Calculated properties

SCAN+rVV10 predicts that FePt₅ (space group No. 123) has a magnetic moment per formula unit of 3.79 μB.
PBE gives half-Heusler LuPtSb (space group No. 216) a magnetic moment per formula unit of 0.00 μB.
r2SCAN gives Ta₂Mn₂FeAl (space group No. 63) (remark: another spin order may be lower) a magnetic moment per formula unit of 3.54 μB.
r2SCAN+rVV10 predicts that cadmium chromium sulfide thiospinel has a magnetic moment per formula unit of 6.00 μB.
PBE predicts that La3CrAs5 (space group P63/mcm) has a magnetic moment per formula unit of 0.00 μB.
BEEF-vdW predicts that Ir₂Co₈NiPt (space group No. 5) (remark: another spin order may be lower) has a magnetic moment per formula unit of 15.12 μB.
HSE06 predicts that MnCu4S5 (space group I-4) (remark: other calculations of this phase find no net moment) has a magnetic moment per formula unit of 1.0 μB.
r2SCAN+rVV10 predicts that Y4TiSb5 (space group P-3m1) (remark: the magnetic order is undecided) has a magnetic moment per formula unit of 0.93 μB.
WC gives L12 MnNi₃ a magnetic moment per formula unit of 4.51 μB.
r2SCAN+U predicts that SrCu₂O₃ (space group No. 65) has a magnetic moment per formula unit of 0.00 μB.
r2SCAN gives SiO2 (space group I-42d) a magnetic moment per formula unit of 0.00 μB.
r2SCAN+rVV10 gives HgS (space group C2/c) a magnetic moment per formula unit of 0.00 μB.
HSE06+D3(BJ) gives V₂SSe₂Te (space group No. 156) (remark: another spin order may be lower) a magnetic moment per formula unit of 2.56 μB.
r2SCAN+rVV10 gives POCl₂F (space group No. 36) a magnetic moment per formula unit of 0.00 μB.
r2SCAN predicts that RbEuO₂ (space group No. 166) has a magnetic moment per formula unit of 6.0 μB.
r2SCAN gives La₂O₂(O₂) (space group No. 12) a magnetic moment per formula unit of 0.00 μB.